Within DFT-r2SCAN, Pd4CuIn (C2/m) is found to have a nearest-neighbour Pd–Cu distance of 2.71 Å, a nearest-neighbour Pd–Pd distance of 2.73 Å and a nearest-neighbour Pd–In distance of 2.75 Å.
Within a hydrogen-like model (on r2SCAN's band mass), the point defect B(Si) in 3C-silicon carbide (remark: a hydrogen-like estimate) is found to have a min(E_T − E_V, E_C − E_T) for the deepest defect level of 0.18 eV and an acceptor energy level E_A measured from the top of the valence band of 0.18 eV.
Within DFT-r2SCAN, AuInTi2 (P4/mmm) is found to have a density of states at the Fermi level with spin-orbit coupling of 0.52 per eV per atom.
The point defect V(Cu)× in Au3CuSc4 (Im-3m) (μ_Cu at the Cu-rich limit) was studied in DFT-r2SCAN, where its formation energy E_f equals 0.86 eV.
Within DFT-r2SCAN, ScZr2C2 (Immm) is found to have an unscreened intraband plasma energy of 3.37 eV, a minimum unscreened plasma energy over polarizations of 3.09 eV, a lowest plasmon energy ħω_pl of 16.29 eV, an α_s (opaque sample) of 55 %, a T_lum (film thickness 10 nm) of 38 % and an energy width ΔE of the hyperbolic window of 0.00 eV.
The (112) surface of Fe2MnSi (P42/mmc) was studied in RPBE, where its RPBE E_ads(N2, molecular) equals -0.38 eV.
Within DFT-r2SCAN, aragonite-type praseodymium borate is found to have a per-atom electron population of the occupied Pr(5d) states of 1.1, a VBM-referenced center of mass of the occupied Pr 5d partial DOS of -2.84 eV, a per-atom electron population of the occupied B(2p) states of 1.0, a VBM-referenced center of mass of the occupied B 2p partial DOS of -4.22 eV, a per-atom electron population of the occupied O(2p) states of 4.9 and a VBM-referenced center of mass of the occupied O 2p partial DOS of -2.46 eV.
Ca2CuAg (P21/m) was studied in DFT-r2SCAN, where its wavelength at the reflectance minimum equals 690 nm and its reflectivity at the bottom of the spectral dip equals 65 %.
P-type carriers in Ba3Cd2Sb4 (C2/m) was studied in HSE06 + spin-orbit coupling, where its Seebeck coefficient (1e+18 cm⁻³ doping, 300 K) equals -21 μV K⁻¹, its Seebeck coefficient (1e+19 cm⁻³ doping, 300 K) equals -16 μV K⁻¹, its Seebeck coefficient (1e+20 cm⁻³ doping, 300 K) equals 38 μV K⁻¹ and its Seebeck coefficient (1e+21 cm⁻³ doping, 300 K) equals 14 μV K⁻¹.
In5NP4 (R3m) was studied in PET-MAD-S 1.6+D3(BJ) (machine-learned potential), where its lowest q = 0 optical phonon frequency ν_opt (minus sign if imaginary) equals 38.41 cm-1.
Within DFT-PBEsol, As4Ca3Ge4Ir8 (P4/mmm) is found to have a B_0 of 93 GPa.
Within DFT-r2SCAN, Ga2LaRu3 (P6/mmm) is found to have an unscreened intraband plasma energy of 5.36 eV, a minimum unscreened plasma energy over polarizations of 4.43 eV, a lowest plasmon energy ħω_pl of 14.17 eV, a −ε′/ε″ (633 nm) of 0.45, an α_s (opaque sample) of 34 % and a T_lum (film thickness 10 nm) of 29 %.